First-principles data

Compound & Symmetry & System & Method & E$_{vac}$ − E$_{CBM}$ [eV] \\
\hline
AgMgF$_3$(01$\bar{1}$2) slab & R$\bar{3}$c & terminated by AgF over F, from the bulk band edges & HSE & 3.25 \\
MgCd$_2$Se$_2$S(110) slab & Cmc2$_1$ & terminated by MgCdSeS over CdSe, from the bulk band edges & HSE & 4.06 \\
MnSe$_2$O$_5$(001) slab & C2/c & film thickness 5.1 Å & r2SCAN+rVV10 & 2.72 \\
BaIrSbO$_6$(11$\bar{2}$0) slab & P312 & film thickness 10.6 Å & HSE & 4.71 \\